Calculated properties

With r2SCAN+rVV10, we obtain for Im-3m Na(110) on Pnma YCuS2(100) (remark: this method failed a lab check: work of separation) an interfacial work of separation of 0.570 J m⁻².